Simulation summary

Sn2IrCa (Cmcm) (element: Sn) was studied in r2SCAN, calibrated, where its ¹¹⁹Sn Mössbauer isomer shift equals 1.75 mm/s.
Within r2SCAN+rVV10, calibrated, Sn2Pb2Cs2O7 (P-3m1) is found to have a ¹¹⁹Sn Mössbauer isomer shift of 0.49 mm/s.